NaBiCd4O4(BO3)2 in Pnma; r²SCAN; magnetic moment per formula unit 0.00 μB
K3Cu4Se4 in P-6m2; r2SCAN+rVV10; magnetic moment per formula unit 0.00 μB
BiCrO3 in C2/c; r2SCAN+U; magnetic moment per formula unit 0.00 μB
Li4FeGeO6 in C2; r2SCAN+U; magnetic moment per formula unit 0.00 μB
RbKMoCl4Br2 in C2; optPBE-vdW (remark: another spin order may be lower); magnetic moment per formula unit 2.00 μB
NaCrSe2 in R-3m; WC; magnetic moment per formula unit 3.0 μB
Cd2ZnGa3As3S3 in Pmm2; r²SCAN; magnetic moment per formula unit 0.00 μB
Cu2CdMn(AsO4)2 in C2/m; r2SCAN+U; magnetic moment per formula unit 0.00 μB
Mg2InC in C2/m; r²SCAN; magnetic moment per formula unit 0.00 μB
Ni6Rh5Pt in Immm; r²SCAN; magnetic moment per formula unit 10.54 μB
TiMo2ReS8 in P3m1; rev-vdW-DF2 (remark: another spin order may be lower); magnetic moment per formula unit 0.53 μB
KLuFeCl6 in P312; r²SCAN (remark: another spin order may be lower); magnetic moment per formula unit 4.00 μB